| formula | space group | functional | result |
|---|---|---|---|
| Ca2CuZn5 | Cmcm | r²SCAN | nearest neighbours (Cu–Zn) 2.47 Å; nearest neighbours (Zn–Zn) 2.50 Å; nearest neighbours (Ca–Zn) 3.05 Å |
| Ba3SnAs4 | Pnma | r²SCAN+rVV10 | nearest neighbours (As–As) 2.48 Å; nearest neighbours (Sn–As) 2.56 Å; nearest neighbours (Ba–As) 3.17 Å |
| BaTmAuTe3 | Cmcm | r²SCAN+rVV10 | nearest neighbours (Au–Te) 2.74 Å; nearest neighbours (Tm–Te) 3.06 Å; nearest neighbours (Ba–Te) 3.48 Å |
| Ca2Zn2Al | Immm | r²SCAN | nearest neighbours (Zn–Zn) 2.61 Å; nearest neighbours (Zn–Al) 2.63 Å; nearest neighbours (Ca–Zn) 3.17 Å |
| monoclinic intermetallic La8Sc2In | C2/m, no. 12 | r²SCAN | nearest neighbours (La–Sc) 3.49 Å; nearest neighbours (La–La) 3.52 Å; nearest neighbours (La–In) 3.58 Å |
| orthorhombic calcium selenate (CaSeO4) | Cmce, no. 64 | r²SCAN | nearest neighbours (Se–O) 1.64 Å; nearest neighbours (Ca–O) 2.37 Å |
| rhombohedral K3Co2Br8 (potassium cobalt bromide) | R-3m, no. 166 | r²SCAN+U+rVV10 | nearest neighbours (Co–Br) 2.36 Å; nearest neighbours (K–Br) 3.13 Å |
| AcRhSnO6 | P-31c | r²SCAN | nearest neighbours (Rh–O) 1.96 Å; nearest neighbours (Sn–O) 2.06 Å; nearest neighbours (Ac–O) 2.54 Å |
| β-silicon triboride | - | r²SCAN | nearest neighbours (B–B) 1.72 Å; nearest neighbours (Si–B) 1.98 Å |
| FrLu3F10 | P3m1 | r²SCAN | nearest neighbours (Lu–F) 2.14 Å; nearest neighbours (Fr–F) 3.12 Å |
| hexagonal SrRh3Si2 (strontium rhodium silicide) | P6/mmm, no. 191 | r²SCAN | nearest neighbours (Rh–Si) 2.42 Å; nearest neighbours (Sr–Si) 3.30 Å |
| orthorhombic intermetallic AgGa4 | Imma, no. 74 | r²SCAN | nearest neighbours (Ga–Ga) 2.71 Å; nearest neighbours (Ag–Ga) 2.75 Å |
| monoclinic intermetallic Ni2IrZn8 | C2/m, no. 12 | r²SCAN | nearest neighbours (Ni–Zn) 2.48 Å; nearest neighbours (Zn–Zn) 2.56 Å; nearest neighbours (Ir–Zn) 2.64 Å |
| tetragonal La2Ni3RuSi4 (lanthanum nickel ruthenium silicide) | P-4m2, no. 115 | r²SCAN | nearest neighbours (Ni–Si) 2.36 Å; nearest neighbours (Ru–Si) 2.39 Å; nearest neighbours (La–Ni) 3.11 Å |
| hexagonal intermetallic TaCoGa | P-62m, no. 189 | r²SCAN | nearest neighbours (Co–Ga) 2.44 Å; nearest neighbours (Ta–Co) 2.63 Å |
| NaAcSn2Br8 | P2/m | r²SCAN+rVV10 | nearest neighbours (Sn–Br) 2.87 Å; nearest neighbours (Na–Br) 2.92 Å; nearest neighbours (Ac–Br) 3.03 Å |